DFT results

PBEsol run on Sc2NbMo3 (#166) finished: unit cell volume (hexagonal axes) = 326.9 Å³, number of atoms in the cell = 18, volume per atom = 18.16 Å³
BEEF-vdW run on AgAlS2 (#115) finished: cell volume = 87.94 Å³, number of formula units Z = 1
SevenNet-0 (machine-learned potential) run on In3Ga2P3As2 (#160) finished: volume of the unit cell (hexagonal axes, 30 atoms) = 759.8 Å³
PBEsol run on Ti5Sb (#65) finished: unit cell volume = 205.2 Å³, number of atoms in the cell = 12
r2SCAN run on Cs4TlBr5 (#79) finished: conventional cell volume (20 atoms) = 933.0 Å³, volume per atom = 46.65 Å³
r2SCAN run on Ti8Mg3Cd (#12) finished: volume of the unit cell = 445.5 Å³, number of formula units Z = 2
PET-OMAD-S (machine-learned potential) run on TaNbV2O10 (#1) finished: conventional cell volume (14 atoms) = 180.8 Å³
HSE06 run on Mg2HgCdTe4 (P3m1) finished: volume of the unit cell = 276.5 Å³, number of formula units Z = 1